Computed values

## AsBe2Ge2P3 in C2
HSE06 results
unit cell volume (16 atoms): 287.0 Å³
volume per atom: 17.94 Å³

## YHfPt2 in P4/mmm
SCAN+rVV10 results
unit cell volume (4 atoms): 76.66 Å³

## PdSn2 in Pnnm
r²SCAN results
unit cell volume (6 atoms): 136.1 Å³

## O5RhSc2 in C2/c
r²SCAN results
unit cell volume (32 atoms): 371.2 Å³

## Br6Cu2Te in R-3
r2SCAN+D3(BJ) results
unit cell volume (hexagonal axes): 755.6 Å³
number of formula units Z: 3
volume per atom: 27.98 Å³

## CuGeLa in P-6m2
vdW-DF3-opt1 results
unit cell volume: 63.99 Å³
number of atoms in the cell: 3
volume per atom: 21.33 Å³

## AsIn4N3 in Pmm2
PBEsol results
unit cell volume: 143.9 Å³
number of formula units Z: 1
volume per atom: 17.99 Å³

## Ga2Nb in Pnma
r²SCAN results
unit cell volume: 192.7 Å³
number of atoms in the cell: 12

## As3Ga4InN2 in R3m
r²SCAN results
unit cell volume (hexagonal axes, 30 atoms): 565.9 Å³

## Sr2CaInC in P4/mmm
PBEsol results
unit cell volume (5 atoms): 145.7 Å³
volume per atom: 29.14 Å³

## Hg3Cd3SSe5 in P3m1
PBEsol results
unit cell volume (Z = 1): 336.7 Å³

## Ga4Si in I-4
r²SCAN results
unit cell volume: 189.3 Å³
number of atoms in the cell: 10
volume per atom: 18.93 Å³

## KRhS2 in P-3m1
revM06 results
unit cell volume: 80.64 Å³
number of formula units Z: 1

## Nb2S3I4 in C2
r2SCAN+D4 results
unit cell volume: 671.6 Å³
number of atoms in the cell: 18
volume per atom: 37.31 Å³

## tin ditelluride (SnTe2) in P-3m1
r²SCAN results
unit cell volume (Z = 1): 103.1 Å³

## Co3FeY2 in R-3m
r²SCAN results
unit cell volume (hexagonal axes): 283.0 Å³
number of formula units Z: 3